{"formula": "erbium oxide fluoride", "sg": "R-3m", "case": "mobile electrons", "xc": "HSE06", "Seebeck coefficient at 900 K and a carrier concentration of 1e+18 cm⁻³ [μV K⁻¹]": -759, "Seebeck coefficient at 900 K and a carrier concentration of 1e+19 cm⁻³ [μV K⁻¹]": -560, "Seebeck coefficient at 900 K and a carrier concentration of 1e+20 cm⁻³ [μV K⁻¹]": -362, "Seebeck coefficient at 900 K and a carrier concentration of 1e+21 cm⁻³ [μV K⁻¹]": -166}
{"formula": "double perovskite Ba2YSbO6", "sg": "Fm-3m", "xc": "r²SCAN shifted to the HSE06 gap", "direct absorption edge (α = 10 μm⁻¹) [eV]": 6.76, "589 nm absorption coefficient due to k-conserving transitions [per μm]": 0.00, "photovoltaic efficiency limit of a 0.5 μm film from direct optical transitions [%]": 0.0}
{"formula": "SiS2(010) with a Sn(100) overlayer", "xc": "r²SCAN+rVV10", "remark": "this method failed a lab check: work of separation", "work of separation (WoS) [J/m²]": 0.24}
{"formula": "Fe5Ga3Ge2", "sg": "P21", "xc": "r²SCAN", "maximum on-site magnetic moment [Bohr magnetons]": 2.37, "μ0M [T]": 0.88, "absolute spin polarisation at the Fermi level [%]": 41, "lowest energy among non-FM spin configurations, referenced to FM [meV per magnetic atom]": 9}
{"formula": "ScGa2 on AlN(0001)", "xc": "r²SCAN with HSE06 band edges", "remark": "this method failed its lab check", "ΦBn [eV]": 2.32, "ΦBp [eV]": 3.29}
{"formula": "yttrium polyphosphate", "sg": "P21/m", "xc": "r²SCAN", "remark": "without LO-TO splitting", "highest Γ-point phonon frequency [cm^-1]": 1348}
{"formula": "ZnIn2Te4", "sg": "I-4", "xc": "revPBE", "calculated Eg [eV]": 0.88, "observed": "band gap 1.4 eV (indirect, photoconductivity)"}
{"formula": "Ge2Si", "sg": "Cmc21", "xc": "HSE06", "formation enthalpy [eV/atom]": 0.03}
{"formula": "Pnnm FeSe2(101) on R-3m LaCuO2(01-12)", "xc": "r²SCAN+rVV10", "work of separation (WoS) [J/m²]": 0.537, "shortest interatomic distance across the interface [angstrom]": 2.14, "interfacial dipole [eV]": 0.719}
{"formula": "BaPdBiSb", "sg": "Cmcm", "xc": "r²SCAN+rVV10", "bulk modulus B0 [GPa]": 60}
{"formula": "C17H13IN2O2Pd", "sg": "P-1", "xc": "r²SCAN+rVV10", "number of 2p electrons per carbon atom in filled states": 2.7, "centre of gravity of the occupied C 2p states with respect to the top of the valence band [eV]": -5.30, "number of 2p electrons per oxygen atom in filled states": 4.6, "centre of gravity of the occupied O 2p states with respect to the top of the valence band [eV]": -4.81, "number of 5p electrons per iodine atom in filled states": 5.5, "centre of gravity of the occupied I 5p states with respect to the top of the valence band [eV]": -1.06}
{"formula": "BaSrSnBr6", "sg": "P42nm", "case": "Sn-119 Moessbauer spectrometry", "xc": "r²SCAN+rVV10", "chemical isomer shift of tin relative to SnO2 or CaSnO3 [mm/s]": 4.25, "Sn quadrupole splitting [mm/s]": 0.12, "principal component of the electric field gradient at the tin site [×10²¹ V/m²]": -1.40, "asymmetry parameter η of the Sn EFG tensor": 0.51}
{"formula": "TiNbW2Al12", "sg": "Pmmm", "case": "+1.5% uniaxial strain along [100], other dimensions held", "xc": "PBEsol", "electronic density of states near the Fermi level (within about 0.4 eV) [states/eV per atom]": 0.357, "strain energy [meV atom⁻¹]": 2.382, "uniaxial stress σ (positive in tension) [GPa]": 3.283}
{"formula": "Co2GaGe2", "sg": "P-3m1", "xc": "r²SCAN", "Im ε_inter at ħω = 0.5 eV": 28, "Im ε_inter at ħω = 0.75 eV": 21, "Im ε_inter at ħω = 1 eV": 16, "Im ε_inter at ħω = 1.25 eV": 25, "Im ε_inter at ħω = 1.5 eV": 23, "Im ε_inter at ħω = 2 eV": 18}
{"formula": "Ba2GeTe2F2", "sg": "P-4m2", "xc": "r²SCAN+rVV10", "mean atomic volume [A^3/atom]": 28.8}
{"formula": "ZrSnO4", "sg": "P2/c", "xc": "PBE0", "calculated Eg [eV]": 6.06}
{"formula": "InP(110) covered by TiC", "xc": "r²SCAN with HSE06 band edges", "remark": "this method failed a lab check: a barrier's change between two contacts on one III–V crystal; this method failed a lab check: a barrier's change between two nitrides or other such compounds on Si or Ge", "ΦBn [eV]": 0.10, "ΦBp [eV]": 1.23}
{"formula": "LiBaAgGeS4", "sg": "I-4", "xc": "r²SCAN", "number of 4d electrons per silver atom in filled states": 9.9, "centre of gravity of the occupied Ag 4d states with respect to the top of the valence band [eV]": -3.26, "number of 5p electrons per barium atom in filled states": 6.0, "centre of gravity of the occupied Ba 5p states with respect to the top of the valence band [eV]": -12.61, "number of 4s electrons per germanium atom in filled states": 1.2, "centre of gravity of the occupied Ge 4s states with respect to the top of the valence band [eV]": -10.48}
{"formula": "GaCrF6", "sg": "R-3", "xc": "r²SCAN + SOC", "MAE per unit volume [MJ/m³]": -0.022, "anisotropy energy E_ani [meV per magnetic atom]": -0.013, "spin magnetization μ₀M [T]": 0.38}
{"formula": "BaPr2MnS5", "sg": "I4/mcm", "case": "(102) surface, ending in Pr over S", "xc": "r²SCAN", "outward displacement of the outermost Pr atoms relative to the slab centre [angstrom]": -0.40}
{"formula": "chalcopyrite ZnSnAs2", "sg": "I-42d", "case": "electrons", "xc": "r²SCAN + SOC", "remark": "The undoped crystal's own electrons and holes change the coefficient by 10 μV/K or more up to 10¹⁸ per cm³ at 900 K, and the second set's often at heavier doping and lower temperature too. Those values hang on the gap, and on giving electrons and holes the same relaxation time. r2SCAN usually makes a gap too narrow. HSE06 gives these bands a gap of 0.71 eV", "Seebeck coefficient at 900 K and a carrier concentration of 1e+18 cm⁻³ [μV K⁻¹]": -160, "Seebeck coefficient at 900 K and a carrier concentration of 1e+19 cm⁻³ [μV K⁻¹]": -148}
{"formula": "caesium hexafluorohafnate", "sg": "P-3m1", "case": "valence-band holes", "xc": "HSE06 + SOC", "remark": "The holes are so heavy that they may hop rather than move in bands, which the calculation assumes", "Seebeck coefficient at 900 K and a carrier concentration of 1e+18 cm⁻³ [μV K⁻¹]": 926, "Seebeck coefficient at 900 K and a carrier concentration of 1e+19 cm⁻³ [μV K⁻¹]": 728, "Seebeck coefficient at 900 K and a carrier concentration of 1e+20 cm⁻³ [μV K⁻¹]": 529, "Seebeck coefficient at 900 K and a carrier concentration of 1e+21 cm⁻³ [μV K⁻¹]": 332}
{"formula": "Sn4Ge5Si5", "sg": "R3m", "xc": "r²SCAN", "mean atomic volume [A^3/atom]": 25.1}
{"formula": "Lu2RhCuGe4", "sg": "Amm2", "case": "-3% strain along the [010] axis, no transverse cell relaxation", "xc": "MACE-MPA-0 (machine-learned potential)", "strain energy [meV atom⁻¹]": 4.553, "uniaxial stress σ (positive in tension) [GPa]": -2.889}
{"formula": "LiMg4Os2H13", "sg": "P63/mmc", "case": "Os on Mg's site, site 4e at 0 0 0.15", "xc": "r²SCAN with HSE06 band edges", "remark": "further charges may be stable", "(4+/3+) CTL above the VBM [eV]": 1.06, "(4+/3+) CTL below the CBM [eV]": 3.53, "(3+/2+) CTL above the VBM [eV]": 1.57, "(3+/2+) CTL below the CBM [eV]": 3.02, "(2+/+) CTL above the VBM [eV]": 1.72, "(2+/+) CTL below the CBM [eV]": 2.87}
{"formula": "Sr3Ir2As4", "sg": "C2/m", "xc": "r²SCAN", "elastic constant C46 [GPa]": 9.8}
{"formula": "CoNi3", "sg": "Pmmm", "xc": "r²SCAN", "calculated Eg [eV]": 0.00}
{"formula": "Mg2SiTe4", "sg": "I-42m", "xc": "r²SCAN+rVV10 shifted to the HSE06 gap", "calculated E_onset − Eg [eV]": 0.55, "direct absorption edge (α = 10 μm⁻¹) [eV]": 2.94, "589 nm absorption coefficient due to k-conserving transitions [per μm]": 0.00, "photovoltaic efficiency limit of a 0.5 μm film from direct optical transitions [%]": 5.5}
{"formula": "Y16O23", "sg": "P1", "case": "spin-paired calculation", "xc": "r²SCAN", "calculated Eg [eV]": 1.31}
{"formula": "YMnNbO6", "sg": "Cm", "xc": "r²SCAN", "density [g/cm³]": 4.91, "formation energy with respect to competing phases [meV atom⁻¹]": 82, "atomization energy per atom [eV/atom]": 6.32}
{"formula": "Rb2Pa2UTe6", "sg": "C2/m", "xc": "r²SCAN+rVV10", "number of 4p electrons per rubidium atom in filled states": 6.0, "rubidium 4p band centre (filled states only, Fermi level at zero) [eV]": -12.50, "number of 6d electrons per protactinium atom in filled states": 2.6, "number of 5f electrons per protactinium atom in filled states": 1.8, "protactinium 5f band centre (filled states only, Fermi level at zero) [eV]": -0.94, "number of 6d electrons per uranium atom in filled states": 2.2}
{"formula": "VMnRu2", "sg": "Fm-3m", "xc": "r²SCAN", "unscreened Drude plasma frequency ħω_p [eV]": 4.51, "lowest plasmon energy [eV]": 10.13, "solar absorptance of an opaque sample [%]": 37, "visible transmittance T_vis at a film thickness of 10 nm [%]": 9, "mean ε2 over 800–2500 nm (interband only, no Drude term)": 42}